Crystal; Symmetry; Case; Method; Remark; Result
zinc beryllium telluride ZnBeTe2; Pmn21; H interstitial; r2SCAN+rVV10 with HSE06 band edges; -; "transition level (−/+) above Ev 0.43 eV; transition level (−/+) below Ec 2.14 eV"
Mg2BrCl3; R-3m; Br-site vacancy; r2SCAN+rVV10 with HSE06 band edges; further charges may be stable; "donor level (0/+) above Ev 4.38 eV; donor level (0/+) below Ec 2.14 eV; acceptor level (−/0) above Ev 5.00 eV; acceptor level (−/0) below Ec 1.52 eV"
RbSmMo2O8; Pbcn; interstitial H; r2SCAN with HSE06 band edges; 4f levels left out; "donor level (0/+) above Ev 3.85 eV; donor level (0/+) below Ec 1.25 eV; acceptor level (−/0) above Ev 4.56 eV; acceptor level (−/0) below Ec 0.55 eV"
Pb6B10O21; P-1; Bi at the Pb position, site 2i at 0.24 0.26 0.06; r2SCAN with HSE06 band edges; further charges may be stable; "donor level (0/+) above Ev 3.09 eV; donor level (0/+) below Ec 1.27 eV"
ScIn(BO3)2; R-3; Si at the B position; r2SCAN with HSE06 band edges; -; "transition level (−/+) above Ev 4.62 eV; transition level (−/+) below Ec 1.35 eV"
sodium zinc phosphide NaZnP; P4/nmm; P-on-Zn antisite defect; HSE; further charges may be stable; "transition level (3−/−) above Ev 1.48 eV; transition level (3−/−) below Ec 0.29 eV"
zircon-type HfSiO4; -; F at the O position next to the H interstitial; PBE0; "the host may rearrange around F_O–H_i(-2); some electrons of F_O–H_i(-4) may be the host's own"; transition level (4−/2−) above Ev 7.30 eV
LiHo3Ge2O8F2; C2/c; F-site vacancy; DD-RSH-CAM; "further charges may be stable; 4f levels left out"; "donor level (0/+) above Ev 6.28 eV; donor level (0/+) below Ec 1.81 eV; acceptor level (−/0) above Ev 7.32 eV; acceptor level (−/0) below Ec 0.78 eV"
BaCaMgSbP; Cmc21; Ca-site vacancy; r2SCAN+rVV10 with HSE06 band edges; further charges may be stable; "transition level (0/2+) above Ev 0.13 eV; transition level (0/2+) below Ec 1.16 eV; transition level (2−/0) above Ev 0.22 eV; transition level (2−/0) below Ec 1.07 eV"
Ag2BeSiSe4; I-4; Ni on Be's site; r2SCAN with HSE06 band edges; -; "donor level (0/+) above Ev 0.40 eV; donor level (0/+) below Ec 2.04 eV; acceptor level (−/0) above Ev 1.68 eV; acceptor level (−/0) below Ec 0.76 eV"
strontium aluminum oxide SrAl2O4; P63; Si at the Al position, site 6c at 0.02 0.34 0.7; r2SCAN with HSE06 band edges; -; transition level (−/+) above Ev 5.60 eV
SrY2S4; Cmcm; Li on Sr's site; DD-RSH-CAM; -; "transition level (−/+) above Ev 1.18 eV; transition level (−/+) below Ec 1.55 eV"
corundum-type Mg4Nb2O9; -; Ti at the Nb position; HSE; -; "double donor level (+/2+) above Ev 0.25 eV; double donor level (+/2+) below Ec 5.02 eV; donor level (0/+) above Ev 0.84 eV; donor level (0/+) below Ec 4.43 eV; acceptor level (−/0) above Ev 0.87 eV; acceptor level (−/0) below Ec 4.40 eV"
Hf3ZrS8; R-3m; Al on Zr's site; r2SCAN+rVV10 with HSE06 band edges; -; "donor level (0/+) above Ev 0.16 eV; donor level (0/+) below Ec 1.54 eV; acceptor level (−/0) above Ev 0.20 eV; acceptor level (−/0) below Ec 1.51 eV"
Ta2O3(TeO3)2; P21/c; native Ta interstitial; r2SCAN with HSE06 band edges; -; "acceptor level (−/0) above Ev 3.35 eV; acceptor level (−/0) below Ec 1.32 eV"
bismuth iodide BiI3; P-31m; I-site vacancy; HSE; further charges may be stable; "transition level (−/+) above Ev 1.71 eV; transition level (−/+) below Ec 1.17 eV"
breyite (CaSiO3); P-1; Li on Ca's site, site 2i at 0.41 0.77 0.35; r2SCAN with HSE06 band edges; -; "acceptor level (−/0) above Ev 1.61 eV; acceptor level (−/0) below Ec 4.98 eV"
potassium tantalum sulfide KTaS5; P21/c; S-site vacancy, site 4e at 0.2 0.22 0.81; DD-RSH-CAM; -; "acceptor level (−/0) above Ev 2.53 eV; acceptor level (−/0) below Ec 0.45 eV"
barium bismuth oxide Ba4Bi2O; I4mm; N at the O position; HSE; -; "acceptor level (−/0) above Ev 0.00 eV; acceptor level (−/0) below Ec 1.07 eV"
ilmenite-type CuVO3; R-3; O-site vacancy; r2SCAN with HSE06 band edges; further charges may be stable; "double donor level (+/2+) above Ev 0.88 eV; double donor level (+/2+) below Ec 0.57 eV"
β-K2CO3; C2/c; O-site vacancy, site 8f at 0.17 0.4 0.69; HSE; further charges may be stable; "double donor level (+/2+) above Ev 1.11 eV; double donor level (+/2+) below Ec 4.68 eV; donor level (0/+) above Ev 2.32 eV; donor level (0/+) below Ec 3.47 eV"
wurtzite AlN; P63mc; Zn on Al's site next to a vacancy of N; HSE; at or just beyond a band edge in HSE06; "triple acceptor level (3−/2−) above Ev 5.92 eV; triple acceptor level (3−/2−) below Ec -0.32 eV"
NaLiB2N2H10; P-1; O at the N position, site 2i at 0.49 0.22 0.12; HSE; -; "transition level (−/+) above Ev 3.01 eV; transition level (−/+) below Ec 2.55 eV"
paralaurionite (Pb(OH)Cl); -; C at the O position; HSE; further charges may be stable; "transition level (3+/4+) above Ev 1.10 eV; transition level (3+/4+) below Ec 2.69 eV; triple donor level (2+/3+) above Ev 1.26 eV; triple donor level (2+/3+) below Ec 2.52 eV; double donor level (+/2+) above Ev 1.65 eV; double donor level (+/2+) below Ec 2.13 eV"